| Crystal | Theory | Si 2p binding energy shift of the left atom [eV] | ΔEB(Si 2p) of the right atom [eV] |
|---|---|---|---|
| Si dimer terminated by Cl on the left atom and PH₂ on the right at a strain of +1% | Quantum ESPRESSO (PBE, equivalent core) | 0.72 | 0.17 |